Calculated properties

## LaCu5Ga2 (space group Immm)
r²SCAN results
partial DOS of La 5d states at E_F per eV and La atom: 0.72
partial DOS of La 4f states at E_F per eV and La atom: 0.096
partial DOS of Cu 3d states at E_F per eV and Cu atom: 0.12
partial DOS of Ga 4s states at E_F per eV and Ga atom: 0.054
partial DOS of Ga 4p states at E_F per eV and Ga atom: 0.62

## orthorhombic PtRu₃Ti₄ (space group Pmmm, orthorhombic)
r²SCAN results
partial DOS of Ti 3d states at E_F per eV and Ti atom: 0.97
partial DOS of Ru 4d states at E_F per eV and Ru atom: 0.42
partial DOS of Pt 5d states at E_F per eV and Pt atom: 0.83

## monoclinic Ca₂Cu₇Ga₃ (space group P2/m, monoclinic)
r²SCAN results
partial DOS of Ca 3d states at E_F per eV and Ca atom: 0.46
partial DOS of Cu 3d states at E_F per eV and Cu atom: 0.12
partial DOS of Ga 4s states at E_F per eV and Ga atom: 0.056
partial DOS of Ga 4p states at E_F per eV and Ga atom: 0.61

## rhombohedral S₄Se₂Ta₂V (space group R3m, rhombohedral)
r2SCAN+rVV10 results
partial DOS of Ta 5d states at E_F per eV and Ta atom: 1.16
partial DOS of V 3d states at E_F per eV and V atom: 0.078
partial DOS of Se 4p states at E_F per eV and Se atom: 0.019
partial DOS of S 3p states at E_F per eV and S atom: 0.16

## trigonal AlO₆Ru₂ (space group P321, trigonal)
r²SCAN results
partial DOS of Al 3p states at E_F per eV and Al atom: 0.008
partial DOS of Ru 4d states at E_F per eV and Ru atom: 0.51
partial DOS of O 2p states at E_F per eV and O atom: 0.078

## Sr4N2Br (space group R-3m)
r2SCAN+rVV10 results
partial DOS of Sr 4d states at E_F per eV and Sr atom: 0.12
partial DOS of N 2p states at E_F per eV and N atom: 0.059
partial DOS of Br 4p states at E_F per eV and Br atom: 0.001

## monoclinic NbRu₃Ta₆ (space group P2₁/m, monoclinic)
r²SCAN results
partial DOS of Ta 5d states at E_F per eV and Ta atom: 0.41
partial DOS of Nb 4d states at E_F per eV and Nb atom: 0.74
partial DOS of Ru 4d states at E_F per eV and Ru atom: 0.33

## tetragonal CoSnZr₄ (space group P4/mcc, tetragonal)
r²SCAN results
partial DOS of Zr 4d states at E_F per eV and Zr atom: 0.94
partial DOS of Co 3d states at E_F per eV and Co atom: 0.66
partial DOS of Sn 5s states at E_F per eV and Sn atom: 0.025
partial DOS of Sn 5p states at E_F per eV and Sn atom: 0.18

## tetragonal AlBaCa (space group I4mm, tetragonal)
r²SCAN results
partial DOS of Ba 5d states at E_F per eV and Ba atom: 0.30
partial DOS of Ca 3d states at E_F per eV and Ca atom: 0.21
partial DOS of Al 3p states at E_F per eV and Al atom: 0.36

## cubic Fe₁₅Mn (space group Pm3̄m, cubic)
r²SCAN results
partial DOS of Mn 3d states at E_F per eV and Mn atom: 0.68
partial DOS of Fe 3d states at E_F per eV and Fe atom: 0.41

## rhombohedral Al₈Hf₃Nb (space group R3m, rhombohedral)
r²SCAN results
partial DOS of Hf 5d states at E_F per eV and Hf atom: 0.83
partial DOS of Nb 4d states at E_F per eV and Nb atom: 1.17
partial DOS of Al 3p states at E_F per eV and Al atom: 0.11

## TiAgB (space group R-3m)
r²SCAN results
partial DOS of Ti 3d states at E_F per eV and Ti atom: 0.94
partial DOS of Ag 4d states at E_F per eV and Ag atom: 0.057
partial DOS of B 2p states at E_F per eV and B atom: 0.052

## trigonal As₂Cs₃O₆Sr (space group P3̄m1, trigonal)
r²SCAN results
partial DOS of Sr 4d states at E_F per eV and Sr atom: 0.22
partial DOS of As 4s states at E_F per eV and As atom: 0.30
partial DOS of As 4p states at E_F per eV and As atom: 0.47
partial DOS of O 2p states at E_F per eV and O atom: 0.43

## La3Cu9In2 (space group Immm)
r²SCAN results
partial DOS of La 5d states at E_F per eV and La atom: 0.95
partial DOS of La 4f states at E_F per eV and La atom: 0.11
partial DOS of Cu 3d states at E_F per eV and Cu atom: 0.095
partial DOS of In 5s states at E_F per eV and In atom: 0.051
partial DOS of In 5p states at E_F per eV and In atom: 0.72

## Cu3Au3Zn2 (space group Immm)
r²SCAN results
partial DOS of Cu 3d states at E_F per eV and Cu atom: 0.082
partial DOS of Au 5d states at E_F per eV and Au atom: 0.061
partial DOS of Zn 3d states at E_F per eV and Zn atom: 0.005

## tetragonal Hf₃MnRu₄ (space group P4/mmm, tetragonal)
r²SCAN results
partial DOS of Hf 5d states at E_F per eV and Hf atom: 0.24
partial DOS of Mn 3d states at E_F per eV and Mn atom: 0.39
partial DOS of Ru 4d states at E_F per eV and Ru atom: 0.42